Simulation summary

V₂WO₈ in P2₁2₁2₁, No. 19 was studied in r²SCAN+U, where its cell volume V (44 atoms) equals 624.8 Å³. Within PET-OMat-S (machine-learned potential), Y₂Al₃BN₆ in R3, No. 146 is found to have a unit cell volume (hexagonal axes) of 464.1 Å³ and a number of formula units Z of 3. KAuS2 in P4/mbm was studied in GGA-PBEsol, where its cell volume (8 atoms) equals 193.8 Å³. Within PET-MAD-S 1.6 (machine-learned potential), Zr2VMo2 in R-3m is found to have a unit cell volume (hexagonal axes, 15 atoms) of 265.3 Å³. Within GGA-PBEsol, MoCoNi₂Si₅ in I4̄m2, No. 119 is found to have a unit-cell volume (18 atoms) of 238.1 Å³. BiInSe₃ in R3m, No. 160 was studied in SCAN+rVV10, where its cell volume V (hexagonal axes) equals 407.3 Å³ and its number of formula units Z equals 3. Cs₃Mg₃Br₇Cl₂ in C2/m, No. 12 was studied in GGA-PBEsol, where its unit cell volume equals 923.1 Å³, its number of formula units Z equals 2 and its volume per atom equals 30.77 Å³. Within optB88-vdW, GaSb₂ in Pa3̄, No. 205 is found to have a conventional cell volume of 340.8 Å³ and a number of atoms in the cell of 12.